DFT results

r²SCAN predicts that rhombohedral Ba<sub>4</sub>LuRe<sub>2</sub>O<sub>12</sub> (R-3m) has a magnetization of 0.043 T and a Fermi-level spin polarization of 96 %.
r²SCAN predicts that Fe2Rh4InAl (P4/mmm) has a magnetization of 0.92 T and a Fermi-level spin polarization of -42 %.
r²SCAN predicts that cubic VCrFeGe (F-43m) has a magnetization of 0.24 T and a Fermi-level spin polarization of -100 %.
r2SCAN+U predicts that triclinic LiFeV(P<sub>2</sub>O<sub>7</sub>)<sub>2</sub> (P1) has a magnetization of 0.27 T.
r2SCAN+U gives rhombohedral BiCrF<sub>6</sub> (R-3) a magnetization of 0.30 T.
r²SCAN predicts that orthorhombic Ta<sub>2</sub>Cr<sub>2</sub>CoNi (Amm2) has a magnetization of 0.29 T and a Fermi-level spin polarization of -18 %.
r2SCAN+rVV10 gives monoclinic Rb<sub>2</sub>Sc<sub>2</sub>PaS<sub>6</sub> (C2/m) a magnetization of 0.039 T.
r²SCAN gives orthorhombic CaLaY<sub>14</sub> (Amm2) a magnetization of 0.024 T.